Calculated properties

Formula & Symmetry & System & Method & Remark & Result \\
\hline
AgSn$_{2}$Sr$_{3}$ & Pnma & 119Sn Mössbauer spectrum & DFT (r2SCAN) & - & ⟨δ⟩ relative to CaSnO$_{3}$ or SnO$_{2}$ 1.95 mm/s \\
Ba2FeReO6 & I4/mmm & - & r²SCAN+U & - & theoretical band gap with SOC 0.00 eV \\
C3H5AuFN & P21/m & - & HSE06+BSE & - & E$_{b}$ (lowest direct exciton) 1.762 eV; first bright exciton energy E$_{X}$ 3.354 eV; refractive index at λ = 589 nm from the Bethe–Salpeter equation 1.874 \\
RhZn2Ga & P63/mmc & - & hybrid DFT (HSE06) & - & D(E) averaged from about 0.4 eV below to about 0.4 eV above E$_{F}$ 0.386 states/eV per atom \\
ordered RuGe$_{0.4}$Si$_{0.6}$ & P4/mmm & - & PET-OMAD-S (machine-learned potential) & - & lowest ω$_{opt}$(Γ) (< 0 if imaginary) 58.53 cm-1 \\
GaAlF6 & R-3 & Mg on Ga's site & r²SCAN with HSE06 band edges & further charges may be stable & emission linewidth at room temperature for electron capture by the 0 charge state 0.91 eV \\
Y2SiAs & Cmcm & - & DFT (r2SCAN) & - & Fermi-level density of states 0.28 per eV per atom \\
As$_{4}$GeSe$_{7}$ & P-3m1 & - & r²SCAN+SOC & The undoped crystal's own electrons and holes change the coefficient by 10 μV/K or more up to 10¹⁹ per cm³ at 600 K and up to 10²⁰ at 900 K, and the second set's often at heavier doping and lower temperature too. Those values, of which some even have their sign reversed, hang on the gap, and on giving electrons and holes the same relaxation time. r2SCAN usually makes a gap too narrow. HSE06 gives these bands a gap of 0.66 eV & ratio of a-axis electrical conductivity to relaxation time at room temperature without doping 0.00052 ×10¹⁸ per Ω m s; ratio of a-axis electrical conductivity to relaxation time at 600 K without doping 0.11 ×10¹⁸ per Ω m s; ratio of a-axis electrical conductivity to relaxation time at 900 K without doping 0.81 ×10¹⁸ per Ω m s \\
CaO$_{6}$Sc$_{2}$Ti & R3 & absolute temperature 300 K & DFT (r2SCAN) & - & frequency ω at which the normalized cumulative κ$_{L}$ reaches 50% 75 cm-1; frequency ω at which the normalized cumulative κ$_{L}$ reaches 90% 193 cm-1 \\
Al$_{2}$CoNbRu$_{2}$ & Pmma & - & SevenNet-0 (machine-learned potential) & - & volume per atom 14 Å³ per atom \\
reidite (O$_{4}$SiZr) & I4$_{1}$/a & - & derived from the RPA on formation and cohesion (on r²SCAN's orbitals) & - & RPA formation energy per O atom -5.03 eV \\
Ca$_{2}$Cu$_{3}$Zn & Fmmm & - & DFT (r2SCAN) & - & closest Cu–Cu contact distance 2.40 Å; closest Cu–Zn contact distance 2.44 Å; closest Ca–Cu contact distance 3.09 Å \\
MgPScY$_{2}$ & P4/mmm & - & SevenNet-0 (machine-learned potential) & without LO-TO splitting & highest phonon wavenumber at q = 0 (without LO–TO splitting) 418 cm-1 \\
NaBS2 & R-3c & interstitial H & hybrid DFT (HSE06) & - & (+/-) defect level above the top of the valence band 1.51 eV; (+/-) defect level below the bottom of the conduction band 1.99 eV \\
TiB/Ge (001) interface & - & - & DFT (r2SCAN) & - & interfacial energy 1.29 J m⁻² \\
ordered In$_{0.5}$Ga$_{0.5}$N & Pmc2$_{1}$ & - & DFT (r2SCAN) & - & aa component of the lattice thermal conductivity tensor at room temperature (BTE with r2SCAN force constants) 87.44 W/(m·K); κ$_{L}$ along b at room temperature (r2SCAN, phonon BTE) 62.54 W/(m·K); lattice thermal conductivity along the c axis at room temperature (BTE, r2SCAN) 70.17 W/(m·K); Λ at κ$_{cum}$/κ$_{L}$ = 0.5 (r2SCAN phonon BTE, 300 K) 272.7 nm; κ$_{L}$ (avg., isotopically pure, 300 K, r2SCAN-BTE) 77.24 W/(m·K); proportion of heat-carrying phonon scattering due to four-phonon interactions in an r2SCAN BTE calculation at room temperature 5.0 % \\
Ba$_{4}$Br$_{3}$N & Pmn2$_{1}$ & - & r²SCAN+rVV10 & - & atomization energy per atom 3.93 eV/atom; theoretical density 4.26 g/cm3 \\
NbRuSi & P-6m2 & +3% biaxial strain in (10-10), no Poisson relaxation & PET-OMat-S (machine-learned potential) & without LO-TO splitting & highest phonon wavenumber at q = 0 (without LO–TO splitting) 329 cm-1 \\
Cl$_{8}$KNpSr$_{2}$ & Pmmm & - & r²SCAN+rVV10 & - & closest Np–Cl contact distance 2.82 Å; closest Sr–Cl contact distance 2.88 Å; closest K–Cl contact distance 3.07 Å \\
Ga$_{3}$Ni$_{12}$Zn & P4/mmm & - & DFT (r2SCAN) & - & closest Ni–Ga contact distance 2.49 Å; closest Ni–Ni contact distance 2.50 Å; closest Ni–Zn contact distance 2.50 Å \\
SrPd2AsP3 & Imm2 & +1.6% biaxial strain in the (010) plane & DFT (PBEsol) & - & theoretical electronic band gap 0.0 eV \\
Mo2SSe2Te & Cm & sheet, 3 layers & HSE06+D3 & - & cleaving energy 0.4 J m⁻² \\
AlCaCl$_{5}$ & C2/c & - & r²SCAN+rVV10 & - & volume per atom 29 Å³ per atom \\
As$_{2}$Ga$_{2}$K$_{3}$ & Immm & - & r²SCAN+rVV10 & - & mean Bader basin volume V$_{Bader}$ of K 23.2 Å3; mean Bader basin volume V$_{Bader}$ of Ga 24.6 Å3; mean Bader basin volume V$_{Bader}$ of As 42.0 Å3 \\
Sc2MgRh & P4/mmm & - & DFT (r2SCAN) & - & position of the reflectivity dip 410 nm; dip reflectivity R$_{dip}$ 33 % \\
Eu3SbO7 & Cmcm & - & DFT (r2SCAN) & - & theoretical direct band gap 0.15 eV; theoretical band gap with SOC 0.15 eV \\
N$_{4}$Sc$_{3}$Zr$_{2}$ & R-3m & - & phonons alone in r²SCAN, at 300 K & - & r2SCAN electron mean free path at room temperature, including any spin-orbit correction 5.8 nm; r2SCAN electron-phonon resistivity at room temperature, SOC-corrected where applicable 33.52 uOhm cm \\
FO$_{2}$Sb & Cc & substitutional tungsten impurity at the antimony site (W$_{Sb}$) & hybrid DFT (HSE06) & further charges may be stable & (+/0) defect level above the top of the valence band 3.18 eV; (+/0) defect level below the bottom of the conduction band 0.05 eV \\
Pmmn Cu3Al(100) on Pnma GdAlO3(110) & - & - & r²SCAN+rVV10 & - & shortest distance across the interface 1.83 Å; interfacial dipole 1.52 eV \\
amorphous Ge30As28Si12Se30 & - & - & r²SCAN+rVV10 & a learned potential made the glass & mass per unit volume 4.50 g/cm3 \\
B$_{2}$Ga$_{3}$Ru$_{4}$ & P4/mmm & - & DFT (r2SCAN) & - & ε$_{2}$^inter(3 eV) 15; ε$_{2}$^inter(5 eV) 11 \\
PdSb2O6 & P42/mnm & - & DFT (r2SCAN) & - & enthalpy of formation -1.2 eV/atom \\